Calculated properties

r2SCAN+U gives rhombohedral BaNi$_{3}$(CO$_{3}$)$_{4}$ [R32] a Pugh's ratio B/G of 2.93, a v$_{l}$ of 6.26 km s⁻¹, a transverse wave speed c$_{T}$ of 3.03 km s⁻¹, a Debye sound velocity v$_{D}$ of 3.41 km s⁻¹, a Θ$_{D}$ of 461 K and a κ$_{L}$,min of 1.4 W/(m K). r2SCAN+rVV10 predicts that trigonal SrAu$_{2}$Te$_{2}$ [P$\bar{3}$m1] (remark: metallic, and in good metals electrons carry most of the heat) has a Pugh's ratio B/G of 2.64, a v$_{l}$ of 2.78 km s⁻¹, a transverse wave speed c$_{T}$ of 1.40 km s⁻¹, a Debye sound velocity v$_{D}$ of 1.57 km s⁻¹, a Θ$_{D}$ of 151 K and a κ$_{L}$,min of 0.33 W/(m K). r2SCAN meta-GGA gives tetragonal Ca$_{5}$PtAu$_{4}$ [P4/mmm] (remark: metallic, and in good metals electrons carry most of the heat) a Pugh's ratio B/G of 2.34, a v$_{l}$ of 3.29 km s⁻¹, a transverse wave speed c$_{T}$ of 1.72 km s⁻¹, a Debye sound velocity v$_{D}$ of 1.92 km s⁻¹, a Θ$_{D}$ of 201 K and a κ$_{L}$,min of 0.46 W/(m K). r2SCAN meta-GGA gives Y5Sn [Cmmm] (remark: metallic, and in good metals electrons carry most of the heat) a Pugh's ratio B/G of 1.59, a v$_{l}$ of 4.02 km s⁻¹, a transverse wave speed c$_{T}$ of 2.35 km s⁻¹, a Debye sound velocity v$_{D}$ of 2.61 km s⁻¹, a Θ$_{D}$ of 249 K and a κ$_{L}$,min of 0.50 W/(m K).